## Ba4 La1 O5 (I4/m, No. 87)
r2SCAN meta-GGA results
volume of the conventional unit cell: 405.2 Å³
number of formula units Z: 2

## O13 Sn4 Ta2 Zr2 (P1, No. 1)
r2SCAN meta-GGA results
unit-cell volume (21 atoms): 311.0 Å³

## Co3 Sc4 (R-3m, No. 166)
HSE06 hybrid DFT results
unit cell volume (hexagonal axes, Z = 3): 350.4 Å³

## Li2 O13 Si6 (Cc, No. 9)
r²SCAN+rVV10 results
unit cell volume: 1136 Å³
number of formula units Z: 4

## Ba2 O4 Sn1 (Pnma, No. 62)
rigid-ion Morse (force field) results
unit cell volume: 544.7 Å³
number of atoms in the cell: 28
volume per atom: 19.45 Å³

## Al5 Co2 Mn1 Ni1 Pt1 (Pm, No. 6)
DFT (PBEsol) results
volume of the unit cell (Z = 1): 121.1 Å³

## Cr2 Mo1 Rh9 (P-3m1, No. 164)
PET-OMat-S (machine-learned potential) results
volume of the unit cell: 166.3 Å³
number of atoms in the cell: 12

## Cs1 Sn1 (I-4, No. 82)
r2SCAN meta-GGA results
conventional cell volume (Z = 8): 848.5 Å³
volume per atom: 53.03 Å³

## Rh3 Se8 (R-3, No. 148)
r2SCAN meta-GGA results
unit cell volume (hexagonal axes): 654.4 Å³
number of atoms in the cell: 33

## BaAu5Zn (I-4m2)
r2SCAN meta-GGA results
volume of the unit cell (14 atoms): 287.8 Å³

## Nb1 O4 Ti1 (I-4m2, No. 119)
DFT (PBEsol) results
volume of the unit cell: 145.5 Å³
number of formula units Z: 2

## Cs2MgSiS4 (I-42m)
PET-OMAD-S (machine-learned potential) results
cell volume V (16 atoms): 435.2 Å³
volume per atom: 27.20 Å³

## Al2 As5 B1 Ga2 (R3m, No. 160)
r2SCAN meta-GGA results
volume of the conventional unit cell (hexagonal axes, 30 atoms): 632.0 Å³
volume per atom: 21.07 Å³

## Na2 O4 Te1 (P2<sub>1</sub>/c, No. 14)
r2SCAN meta-GGA results
volume of the conventional unit cell (Z = 8): 737.0 Å³

## Pb3 S4 Sn1 (Cmmm, No. 65)
SOGGA results
unit cell volume: 396.8 Å³
number of atoms in the cell: 16

## BaMgMoO5 (P-1)
r2SCAN meta-GGA results
unit-cell volume: 993.9 Å³
number of formula units Z: 8

## LiCo3C (Pm-3m)
LAK results
remark: doubtful
unit cell volume: 56.88 Å³
number of atoms in the cell: 5

## Cs1 Fe1 O2 (P4<sub>1</sub>2<sub>1</sub>2, No. 92)
r2SCAN meta-GGA results
unit-cell volume: 297.1 Å³
number of atoms in the cell: 16

## Ru3 Si2 (P-3m1, No. 164)
DFT (PBEsol) results
cell volume (Z = 1): 68.62 Å³

## Bi2 Ge2 S7 (C2/m, No. 12)
MACE-MPA-0 (machine-learned potential) results
cell volume (Z = 2): 605.0 Å³

## Cu2ZnGeSe4 (Fmm2)
r2SCAN meta-GGA results
volume of the unit cell: 697.2 Å³
number of formula units Z: 4
volume per atom: 21.79 Å³

## Al1 B2 In1 N4 (I-42m, No. 121)
PET-OMAD-S (machine-learned potential) results
unit cell volume: 143.5 Å³
number of formula units Z: 2

## AlB3N2As2 (Pmm2)
DFT-LDA results
cell volume V: 103.9 Å³
number of atoms in the cell: 8
volume per atom: 12.99 Å³

## Fe4 N1 (P-43m, No. 215)
DFT (PBE) results
volume of the conventional unit cell (Z = 1): 56.58 Å³